tetragonal ThSc2Mg [P4/mmm, no. 123] | Meep, on r2SCAN | wire-grid polarizer extinction ratio at 365 nm: 22.1 dB | optical transmission through the wire-grid polarizer (WGP) at 365 nm: 67 %
Ca3LaRh4 [R-3m], gap: HSE06, wavelength: 365, period: 100, width: 30, height: 150 | Meep, on r2SCAN | wire-grid polarizer extinction ratio at 365 nm: 16.9 dB | optical transmission through the wire-grid polarizer (WGP) at 365 nm: 62 %
trigonal Ge3Se2S [P-3m1, no. 164] | Meep, on r2SCAN+rVV10 | wire-grid polarizer extinction ratio at 365 nm: 45.0 dB | optical transmission through the wire-grid polarizer (WGP) at 365 nm: 61 %
orthorhombic Y5Ge2Te2 [Cmce, no. 64] | Meep, on r2SCAN | wire-grid polarizer extinction ratio at 365 nm: 21.1 dB | optical transmission through the wire-grid polarizer (WGP) at 365 nm: 67 %
CaGe4Se5 [P1] | Meep, on r2SCAN+rVV10 with the gap of HSE06 | wire-grid polarizer extinction ratio at 365 nm: 41.0 dB | optical transmission through the wire-grid polarizer (WGP) at 365 nm: 63 %
monoclinic FeNiAs4 [P2_1/c, no. 14], gap: HSE06, wavelength: 365, period: 100, width: 30, height: 150 | Meep, on r2SCAN | wire-grid polarizer extinction ratio at 365 nm: 42.1 dB | optical transmission through the wire-grid polarizer (WGP) at 365 nm: 63 %